Ba2InRhO6 (Fm-3m) by r2SCAN -> plasma frequency ωp 1.10 eV, root-mean-square Fermi velocity 1.40 ×10⁵ m/s, λ × ρ0 65.3 ×10⁻¹⁶ Ω m², transport spin polarisation -100 %
palladium ditelluride (P-3m1, #164) by r2SCAN+rVV10, corrected for spin-orbit coupling -> formation energy -0.3 eV/atom [lab value: formation enthalpy -0.2617 eV/atom (298.15 K, solution calorimetry)]
α-cristobalite germania, Co incorporated on the Ge sublattice, site fraction 1/8 by optB88-vdW+U -> total magnetic moment per cell 5 μB, maximum spin magnetic moment on a single atom 3.241 μB
MgCd3O4 (magnesium cadmium oxide) (Pmmm, #47), Cd interstitial by DD-RSH-CAM (remark: further charges may be stable) -> ε(2+/+) − Ev 2.07 eV, Ec − ε(2+/+) 0.01 eV, ε(+/0) − Ev 2.08 eV, Ec − ε(+/0) 0.00 eV
Cs2HgSnS4 (cesium mercury tin sulfide) (P21/c, #14) by r2SCAN+rVV10 -> energy above the lowest-energy combination of other phases 33 meV per atom
CaMg8Ga4 (I4/mmm) by r2SCAN -> Im ε_inter at ħω = 0.5 eV 91, Im ε_inter at ħω = 0.75 eV 57, Im ε_inter at ħω = 1 eV 53, Im ε_inter at ħω = 1.25 eV 46, Im ε_inter at ħω = 1.5 eV 36, Im ε_inter at ħω = 2 eV 21
Nb9Te2S3 (P21/m, #11) by r2SCAN -> atomic volume 19 Å^3/atom
V2ReS6 (Cm) by LDA -> average DOS within approximately ±0.2 eV of the Fermi level 0.428 states/eV per atom
Mg4Sc3Ag (P4/mmm) by HISS -> average DOS within approximately ±0.4 eV of the Fermi level 0.552 states/eV per atom
Ti2NiP5 (titanium nickel phosphide) (Pnma, #62) by r2SCAN -> elastic stiffness C11 246 GPa, elastic stiffness C12 90.0 GPa, elastic stiffness C13 72.0 GPa, elastic stiffness C22 296 GPa, elastic stiffness C23 80.1 GPa, elastic stiffness C33 274 GPa
La2Pd2Zn15 intermetallic (R-3m, #166) by r2SCAN -> resistivity–mean free path product along the worst axis 22.6 ×10⁻¹⁶ Ω m²
Ba2MnNbO6 (barium manganese niobium oxide) (I4/mmm, #139), T = 600 K by r2SCAN+U -> phononic part of the thermal conductivity for heat flow along the crystallographic a axis 3.7 W/m·K, κL along b 3.7 W/m·K, κL,c 2.5 W/m·K
Rb2Te3 (rubidium telluride) (Pnma, #62) by r2SCAN+rVV10 shifted to the HSE06 gap -> calculated absorption edge offset above Eg 0.56 eV, energy at which direct absorption first reaches 10 per micrometre 2.03 eV, ideal solar cell efficiency η (thickness L = 0.5 μm, direct absorption) 17.1 %
CaLaAl4 intermetallic (F-43m, #216) by PBEsol+D3(BJ) -> average DOS within approximately ±0.2 eV of the Fermi level 0.658 states/eV per atom
La2PtAl intermetallic (R3m, #160), (11-20) slab, 11.3 Å thick film by PBEsol -> average DOS within approximately ±0.2 eV of the Fermi level 0.975 states/eV per atom
LaYInAl (F-43m) by r2SCAN -> g(EF) 0.40 per eV per atom
Y2ScAgO (P4/mmm) by r2SCAN -> g(EF) 0.83 per eV per atom
MgInGaSe4 (magnesium indium gallium selenide) (I-4, #82) by r2SCAN+rVV10 -> CBM effective mass 0.20 m0
Au(110) on a BaZnO2(01-12) substrate, lattice match 2 by r2SCAN+rVV10 -> shortest interatomic distance across the interface 2.04 Å, interface dipole 0.707 eV
YK2BiSeS3 (Pm, #6) by r2SCAN -> mean bond length between the K site and its 6 nearest neighbours 3.225 Å
Nb2NiGe (niobium nickel germanide) (P21/m, #11) by r2SCAN -> partial DOS of Nb 4d states at EF per eV and Nb atom 0.97, partial DOS of Ni 3d states at EF per eV and Ni atom 0.95, partial DOS of Ge 4s states at EF per eV and Ge atom 0.009, partial DOS of Ge 4p states at EF per eV and Ge atom 0.14
yttrium oxytelluride (I4/mmm, #139) by HSE06 -> calculated energy band gap 1.6 eV
BaIrSnGe (barium iridium tin germanide) (P4/nmm, #129), (100) slab, 10.5 Å thick film by r2SCAN+D3(BJ) -> surface energy σ 0.9 J m-2
Na2MgSi (P63/mmc) by r2SCAN -> energy above the ground-state hull 5 meV per atom, cohesive energy 2.22 eV/atom, density 1.74 g/cm³
Ti2VO5 (titanium vanadium oxide) (Cmcm, #63) by r2SCAN+U -> net spin moment 0.4 μ_B/atom
monoclinic CoGe (C2/m) by r2SCAN -> resistivity–mean free path product along the worst axis 33.9 ×10⁻¹⁶ Ω m²
BaSr4MgSiTe4 (P4/nmm, #129) by HSE06 -> calculated energy band gap 0.0 eV
Bi2Cu2O2SeS (P4mm, #99) by r2SCAN -> energy above the ground-state hull 0.0 meV per atom, cohesive energy 3.68 eV/atom, density 8.54 g/cm³, DFT+SOC formation energy -0.636 eV/atom
Ba3ScFe2O9 (barium scandium iron oxide) (P-3m1, #164), neutral vacancy on the Ba sublattice (site 2 of 2), supercell of 30 atoms by r2SCAN (remark: doubtful) -> DOS spin polarization near EF -14.56 %
Zr2Pt2GaBi (I-42d), Sn on Bi's site, in the growth that favours it most by r2SCAN with HSE06 band edges -> ΔEf(q = 0) with the Fermi energy at the VBM 0.62 eV, ΔEf(q = -1) with the Fermi energy at the VBM 0.66 eV
RbRa2Ni2F9 (rubidium radium nickel fluoride) (R3m, #160) by r2SCAN+U -> rms displacement of Rb along c at 298 K 0.119 Å, rms displacement of Rb perpendicular to c at 298 K 0.112 Å, rms displacement of Ra along c at 298 K 0.087 Å, rms displacement of Ra perpendicular to c at 298 K 0.091 Å, rms displacement of Ni along c at 298 K 0.087 Å, rms displacement of Ni perpendicular to c at 298 K 0.078 Å
ilmenite-type zinc metatitanate, Ti interstitial by HSE06 -> ε(4+/3+) − Ev 2.74 eV, Ec − ε(4+/3+) 2.14 eV, ε(3+/2+) − Ev 3.21 eV, Ec − ε(3+/2+) 1.67 eV